First-principles data

compound & symmetry & case & functional & result \\
\hline
GaAlNAs & Cm & Sn substituting for Ga (next to 3 N), 1 in 9 & r²SCAN & substitutional energy 1.46 eV \\
Al$_3$Ga$_5$TeSe$_7$ & P3m1, #156 & - & r2SCAN+D3(BJ) & conduction-band effective mass 0.52 m_e \\
(311) antifluorite dimagnesium silicide surface & - & 11.4 Å film & r²SCAN & surface energy per unit area 1.29 J/m² \\
AlCd$_2$AgSe$_4$ & I$\bar{4}$2m, #121 & mobile electrons & r2SCAN+SOC & Seebeck coefficient α for a doping density of 1e+18/cm³ at 900 K -388 μV K⁻¹; Seebeck coefficient α for a doping density of 1e+19/cm³ at 900 K -201 μV K⁻¹; Seebeck coefficient α for a doping density of 1e+20/cm³ at 900 K -71 μV K⁻¹ \\
Ga$_3$InTe$_2$S$_2$ & P3m1, #156 & +3.38% shear strain between [1-100] and [11-20] & r2SCAN+D3(BJ) & min. optical phonon freq. at Γ (imag. as negative) 18.96 cm⁻¹ \\
UPa$_2$NaO$_8$ & F222, #22 & - & r²SCAN & Bader partial charge averaged over Na sites 0.89 e; Bader partial charge averaged over Pa sites 2.98 e; Bader partial charge averaged over U sites 2.84 e; Bader partial charge averaged over O sites -1.21 e \\
Ga$_4$Pt$_2$Ba$_3$ & C2/m, #12 & - & r²SCAN & average QTAIM atomic volume of Ba 28.2 Å^3; average QTAIM atomic volume of Pt 30.3 Å^3; average QTAIM atomic volume of Ga 23.3 Å^3 \\
C$_6$H$_{10}$GdN$_3$O$_{11}$P$_2$ & C2/c, #15 & - & HSE & calculated band-gap energy 4.92 eV \\